Computed values

Within r²SCAN, GaAl2 [#62] is found to have a ρλ figure of merit along the worst transport axis of 6.51 ×10⁻¹⁶ Ω m².
Hf2Hg [I4/mmm] was studied in r²SCAN, where its ρλ figure of merit along the worst transport axis equals 23.9 ×10⁻¹⁶ Ω m².
ZnTi5N6 [#12] was studied in r²SCAN, where its ρλ figure of merit along the worst transport axis equals 17.2 ×10⁻¹⁶ Ω m².
Within r²SCAN, HfMn2SiC [#63] is found to have a ρλ figure of merit along the worst transport axis of 29.4 ×10⁻¹⁶ Ω m².
Sc4Bi3Te [#65] was studied in r²SCAN+rVV10, where its ρλ figure of merit along the worst transport axis equals 27.2 ×10⁻¹⁶ Ω m².
Within r²SCAN, Zr4InC2 [R-3m] is found to have a ρλ figure of merit along the worst transport axis of 72.9 ×10⁻¹⁶ Ω m².
Mg6RhCu2 [P-3m1] was studied in r²SCAN, where its ρλ figure of merit along the worst transport axis equals 11.7 ×10⁻¹⁶ Ω m².
Ba2Rh4Ge5 [Cmcm] was studied in r²SCAN, where its ρλ figure of merit along the worst transport axis equals 144 ×10⁻¹⁶ Ω m².